Crystal, Symmetry, Method, Hydrogenic acceptor binding energy [meV], aB* of a hydrogen-like acceptor [Å], Static relative permittivity εr screening a point charge
O5Sn3Ti, "Pmc2_1, orthorhombic", r2SCAN meta-GGA, 27.0, 10.4, 24.7